According to GFN1-xTB (tight binding), WSSe (Imm2) has a unit cell volume of 428.8 Å³ and a number of atoms in the cell of 24.

According to r2SCAN, Ge<sub>3</sub>Sn<sub>4</sub> (R3m) has a unit cell volume (hexagonal axes) of 1253 Å³ and a number of formula units Z of 6.

At the PBE level, EuHCl (R-3m) shows a unit cell volume (hexagonal axes, Z = 6) of 448.6 Å³ and a volume per atom of 24.92 Å³.

According to PBEsol, K2ZrTiO6 (Cm) has a unit cell volume of 264.1 Å³, a number of formula units Z of 2 and a volume per atom of 13.20 Å³.